Simulation summary

Crystal, Space group, System, Method, Result
parascandolaite (KMgF₃), -, evaluated at temperature T = 600 K, r2SCAN, frequency below which heat is carried (50%) 147 cm-1; frequency below which heat is carried (90%) 342 cm-1
orthorhombic YFeO₃, Pnma, evaluated at temperature T = 300 K, r2SCAN+U, frequency below which heat is carried (50%) 72 cm-1; frequency below which heat is carried (90%) 253 cm-1
NiPd3Si4, P21/m, at 600 K, r2SCAN, frequency below which heat is carried (50%) 59 cm-1; frequency below which heat is carried (90%) 138 cm-1
Ba₂CaTe₃, P3̄m1, evaluated at temperature T = 300 K, r2SCAN+rVV10, frequency below which heat is carried (50%) 48 cm-1; frequency below which heat is carried (90%) 88 cm-1
Ca₃In₂As₄, Pnnm, evaluated at temperature T = 300 K, r2SCAN+rVV10, frequency below which heat is carried (50%) 43 cm-1; frequency below which heat is carried (90%) 156 cm-1
beta-CdP₂, -, evaluated at temperature T = 300 K, r2SCAN, frequency below which heat is carried (50%) 32 cm-1; frequency below which heat is carried (90%) 58 cm-1
Cd₂OSe, Cmc2₁, evaluated at temperature T = 300 K, r2SCAN, frequency below which heat is carried (50%) 38 cm-1; frequency below which heat is carried (90%) 137 cm-1
YbNbO4, C2/c, at 600 K, r2SCAN, frequency below which heat is carried (50%) 72 cm-1; frequency below which heat is carried (90%) 386 cm-1
AgSO₄, P1̄, evaluated at temperature T = 300 K, r2SCAN, frequency below which heat is carried (50%) 50 cm-1
Bi₂Ti₄O₁₁, C2/c, evaluated at temperature T = 300 K, r2SCAN, frequency below which heat is carried (50%) 63 cm-1; frequency below which heat is carried (90%) 321 cm-1
ZnNiGeO₄, P4₁22, evaluated at temperature T = 600 K, r2SCAN+U, frequency below which heat is carried (50%) 68 cm-1; frequency below which heat is carried (90%) 130 cm-1
Y₃ONSe₂, C2/m, evaluated at temperature T = 600 K, r2SCAN, frequency below which heat is carried (50%) 68 cm-1; frequency below which heat is carried (90%) 182 cm-1
Rh₂UO₆, P4₂/mnm, evaluated at temperature T = 300 K, r2SCAN, frequency below which heat is carried (50%) 73 cm-1; frequency below which heat is carried (90%) 191 cm-1
SrCaMgSi₂O₇, P2₁, evaluated at temperature T = 300 K, r2SCAN, frequency below which heat is carried (50%) 76 cm-1; frequency below which heat is carried (90%) 508 cm-1
Hf₂N₂S, P6₃/mmc, evaluated at temperature T = 300 K, r2SCAN, frequency below which heat is carried (50%) 81 cm-1; frequency below which heat is carried (90%) 181 cm-1
Rb₃BAs₂, C2/c, evaluated at temperature T = 300 K, r2SCAN+rVV10, frequency below which heat is carried (50%) 27 cm-1; frequency below which heat is carried (90%) 70 cm-1
YBiV₂O₈, I4̄m2, evaluated at temperature T = 600 K, r2SCAN, frequency below which heat is carried (50%) 55 cm-1; frequency below which heat is carried (90%) 312 cm-1
Ga₄GeSb₂Te, I4̄2m, evaluated at temperature T = 600 K, r2SCAN+rVV10, frequency below which heat is carried (50%) 40 cm-1; frequency below which heat is carried (90%) 84 cm-1
AlPoBr, P2₁/c, evaluated at temperature T = 300 K, r2SCAN+rVV10, frequency below which heat is carried (50%) 25 cm-1; frequency below which heat is carried (90%) 231 cm-1
NiAuF, Pmn21, at 300 K, r2SCAN, frequency below which heat is carried (50%) 48 cm-1; frequency below which heat is carried (90%) 169 cm-1
CdGa2SnAs4, I-42m, at 600 K, r2SCAN+rVV10, frequency below which heat is carried (50%) 37 cm-1; frequency below which heat is carried (90%) 108 cm-1
BaGa2Ge2O8, P21/c, at 300 K, r2SCAN, frequency below which heat is carried (50%) 35 cm-1; frequency below which heat is carried (90%) 125 cm-1
La₃AgSiSe₇, P6₃, evaluated at temperature T = 600 K, r2SCAN, frequency below which heat is carried (50%) 33 cm-1; frequency below which heat is carried (90%) 76 cm-1
Mn₃WO₆, R3, evaluated at temperature T = 300 K, r2SCAN+U, frequency below which heat is carried (50%) 51 cm-1; frequency below which heat is carried (90%) 145 cm-1